Computed values

At the hybrid DFT (HSE06) level, Y8(CN2)3N6 [P21/m] shows a mass per unit volume of 4.47 g/cm³ and an energy relative to competing phases of 48 meV/atom.
According to DFT (r2SCAN), a (1 1 -3)-oriented surface of strontium bismuth oxide Sr3BiO6 [P21/c] (O-terminated, with 2 O beneath) has a work function φ of 5.39 eV.
At the r2SCAN+rVV10 level, AgInSn2Se6 [C2/c] shows a formation energy per atom of -0.36 eV/atom.
According to DFT (r2SCAN), the Ca-Co-Rh-Sn compound Ca2CoRhSn4 [Amm2] has a stiffness coefficient c44 of 36.9 GPa, a stiffness coefficient c55 of 40.2 GPa and a stiffness coefficient c66 of 68.1 GPa.